* Mo12FeSi3 (Pmmm): DFT (r2SCAN) states at the Fermi level 0.49 per eV per atom
* Ti3RuPd4 (P4/mmm, No. 123): DFT (r2SCAN) states at the Fermi level 0.47 per eV per atom
* Rb2Tl2RhO6 (C2/m, No. 12): DFT (r2SCAN) states at the Fermi level 0.30 per eV per atom
* Pd8GaBi2 (C2/m, No. 12): DFT (r2SCAN) states at the Fermi level 0.35 per eV per atom